First-principles data

C9H12N4O (P21) by r2SCAN+rVV10 -> unit cell volume 455.5 Å³, number of formula units Z 2
SiGe (No. 156) by DFT (PBEsol) -> unit cell volume 214.3 Å³, number of atoms in the cell 10, volume per atom 21.43 Å³